Within DD-RSH-CAM, interstitial H in Cd4TeSe3 [Pmm2] is found to have a (1+/1−) transition level above the valence band of 1.58 eV and a (1+/1−) transition level below the conduction band of 0.12 eV.
Within hybrid DFT (HSE06), Cl vacancy in C8H14ClGaN6S2 [P-1] is found to have a (1+/0) donor level above the valence band of 1.23 eV and a (1+/0) donor level below the conduction band of 1.04 eV.
Within hybrid DFT (HSE06), a C-for-As substitution ($\mathrm{C_{As}}$) in Sr$_{2}$MgAs$_{2}$ [Cmc2$_{1}$] (crystallographic site 4a located at 0, 0.17, 0.73) is found to have a (0/1−) acceptor level above the valence band of 0.74 eV and a (0/1−) acceptor level below the conduction band of 1.11 eV.
A Ge-on-Si antisite ($\mathrm{Ge_{Si}}$) in BaGeSi$_{3}$O$_{9}$ [P$\bar{6}$c2] was studied in r2SCAN with HSE06 band edges, where its (0/2−) transition level above the valence band equals 5.31 eV and its (0/2−) transition level below the conduction band equals 0.68 eV.
Within r2SCAN with HSE06 band edges, Zn on Sn's site in inverse spinel Zn2SnO4 [Imma] (remark: further charges may be stable) is found to have a (1+/1−) transition level above the valence band of 0.10 eV, a (1+/1−) transition level below the conduction band of 2.71 eV, a (1−/2−) double acceptor level above the valence band of 1.61 eV and a (1−/2−) double acceptor level below the conduction band of 1.20 eV.
An As–C defect pair ($\mathrm{As_{Si}}$–$\mathrm{C_{O}}$) in alpha-quartz silicon dioxide [P3$_{2}$21] was studied in DFT (r2SCAN) (remark: As_Si–C_O(+4) may not be converged; As_Si–C_O can rearrange into a lower defect; the host may rearrange around As_Si–C_O(+2); the host may rearrange around As_Si–C_O(+4)), where its (4+/2+) transition level above the valence band equals -0.37 eV.
An interstitial H atom ($\mathrm{H_{i}}$) in Pb$_{5}$Ti$_{5}$O$_{14}$ [P1] was studied in DD-RSH-CAM (remark: further charges may be stable), where its (1+/0) donor level above the valence band equals 1.07 eV.
A Zn-on-Cu antisite ($\mathrm{Zn_{Cu}}$) in wurtzite-stannite copper zinc silicon selenide was studied in r2SCAN with HSE06 band edges, where its (1+/0) donor level above the valence band equals 1.66 eV and its (1+/0) donor level below the conduction band equals 0.02 eV.
An aluminum–oxygen divacancy ($\mathrm{V_{Al}}$–$\mathrm{V_{O}}$) in rhombohedral lanthanum aluminum oxide was studied in DFT (r2SCAN) (remark: the host may rearrange around v_Al–v_O(+2); the host may rearrange around v_Al–v_O(+1); a level of v_Al–v_O may be missing), where its (2+/1+) double donor level above the valence band equals 0.30 eV.
Within hybrid DFT (HSE06), an O vacancy ($\mathrm{V_{O}}$) in stannous hydrogen phosphate [P2$_{1}$/c] (4e Wyckoff site, (x, y, z) = (0.49, 0.08, 0.77)) (remark: further charges may be stable) is found to have a (2+/0) transition level above the valence band of 1.41 eV and a (2+/0) transition level below the conduction band of 3.04 eV.
Interstitial O ($\mathrm{O_{i}}$) in Ruddlesden-Popper Ba$_{2}$ZrO$_{4}$ was studied in r2SCAN with HSE06 band edges (remark: further charges may be stable), where its (0/2−) transition level above the valence band equals 2.46 eV and its (0/2−) transition level below the conduction band equals 2.14 eV.
Within r2SCAN with HSE06 band edges, a N-for-O substitution ($\mathrm{N_{O}}$) in high-temperature clinoenstatite (magnesium metasilicate) (8f site at (0.15, 0.47, 0.88)) is found to have a (1+/0) donor level above the valence band of 0.95 eV, a (1+/0) donor level below the conduction band of 5.63 eV, a (0/1−) acceptor level above the valence band of 2.78 eV and a (0/1−) acceptor level below the conduction band of 3.80 eV.
A S vacancy ($\mathrm{V_{S}}$) in Mg$_{4}$P$_{6}$N$_{12}$S [I$\bar{4}$3m] was studied in r2SCAN with HSE06 band edges (remark: further charges may be stable), where its (2+/1+) double donor level above the valence band equals 1.98 eV, its (2+/1+) double donor level below the conduction band equals 4.38 eV, its (1+/0) donor level above the valence band equals 2.69 eV, its (1+/0) donor level below the conduction band equals 3.67 eV, its (0/1−) acceptor level above the valence band equals 5.40 eV and its (0/1−) acceptor level below the conduction band equals 0.96 eV.
Ba on Hf's site next to Ti on Hf's site in monoclinic HfO2 [P21/c] was studied in DFT (r2SCAN) (remark: the host may rearrange around Ba_Hf–Ti_Hf(0)), where its (0/2−) transition level above the valence band equals 0.93 eV.
A N-for-Si substitution ($\mathrm{N_{Si}}$) in Ga$_{2}$SiSe [I$\bar{4}$2d] was studied in r2SCAN with HSE06 band edges, where its (1+/1−) transition level above the valence band equals 1.23 eV and its (1+/1−) transition level below the conduction band equals 0.52 eV.
A N-for-O substitution ($\mathrm{N_{O}}$) in Gd2S3-type yttrium(III) oxide (4c site (0.13, 0.25, 0.78)) was studied in hybrid DFT (HSE06) (remark: further charges may be stable), where its (3+/2+) triple donor level above the valence band equals 0.70 eV, its (3+/2+) triple donor level below the conduction band equals 3.57 eV, its (2+/1+) double donor level above the valence band equals 1.21 eV, its (2+/1+) double donor level below the conduction band equals 3.06 eV, its (1+/1−) transition level above the valence band equals 2.03 eV and its (1+/1−) transition level below the conduction band equals 2.24 eV.
Within DD-RSH-CAM, a Ta-on-Al antisite ($\mathrm{Ta_{Al}}$) in aluminium tantalate [I4$_{1}$md] is found to have a (2+/1+) double donor level above the valence band of 4.10 eV, a (2+/1+) double donor level below the conduction band of 1.46 eV, a (1+/0) donor level above the valence band of 4.29 eV, a (1+/0) donor level below the conduction band of 1.27 eV, a (0/1−) acceptor level above the valence band of 4.71 eV and a (0/1−) acceptor level below the conduction band of 0.85 eV.
An interstitial H atom ($\mathrm{H_{i}}$) in tetragonal zinc diphosphide was studied in hybrid DFT (HSE06), where its (1+/1−) transition level above the valence band equals 1.54 eV and its (1+/1−) transition level below the conduction band equals 0.61 eV.
Within hybrid DFT (HSE06), interstitial Ta in LiTa3O8 [C2/c] (remark: further charges may be stable) is found to have a (5+/4+) transition level above the valence band of 3.80 eV, a (5+/4+) transition level below the conduction band of 1.18 eV, a (4+/3+) transition level above the valence band of 3.82 eV, a (4+/3+) transition level below the conduction band of 1.17 eV, a (3+/2+) triple donor level above the valence band of 4.22 eV and a (3+/2+) triple donor level below the conduction band of 0.76 eV.
A N-for-O substitution ($\mathrm{N_{O}}$) in LiAlSi$_{2}$O$_{6}$ [C2/c] (8f site at (0.11, 0.42, 0.14)) was studied in r2SCAN with HSE06 band edges (remark: further charges may be stable), where its (0/1−) acceptor level above the valence band equals 2.83 eV and its (0/1−) acceptor level below the conduction band equals 4.71 eV.
Within hybrid DFT (HSE06), a Si vacancy ($\mathrm{V_{Si}}$) in disilicon dinitride oxide [Cmc2$_{1}$] is found to have a (2−/4−) transition level above the valence band of 4.37 eV and a (2−/4−) transition level below the conduction band of 2.21 eV.
Interstitial In in spinel ZnIn2O4 [Fd-3m] was studied in r2SCAN with HSE06 band edges (remark: further charges may be stable), where its (3+/2+) triple donor level above the valence band equals 2.71 eV, its (3+/2+) triple donor level below the conduction band equals 0.24 eV, its (2+/1+) double donor level above the valence band equals 2.84 eV, its (2+/1+) double donor level below the conduction band equals 0.11 eV, its (1+/0) donor level above the valence band equals 2.92 eV and its (1+/0) donor level below the conduction band equals 0.03 eV.
An interstitial Li atom ($\mathrm{Li_{i}}$) in R-niobia [C2/m] was studied in r2SCAN with HSE06 band edges, where its (1+/0) donor level above the valence band equals 3.70 eV and its (1+/0) donor level below the conduction band equals 0.02 eV.
A N-for-Se substitution ($\mathrm{N_{Se}}$) in Ge$_{4}$Se$_{9}$ [Pca2$_{1}$] (crystallographic site 4a located at 0.18, 0.54, 0.81) was studied in hybrid DFT (HSE06), where its (1+/1−) transition level above the valence band equals 0.81 eV and its (1+/1−) transition level below the conduction band equals 1.55 eV.